{"compound": "In2TeSe", "space_group": "Ima2, No. 46", "method": "HSE", "volume per atom [Å³/atom]": 31}
{"compound": "Hf4Se7Te", "space_group": "P3m1", "system": "-3% biaxial strain in the (0001) plane", "method": "rVV10", "volume per atom [Å³/atom]": 25}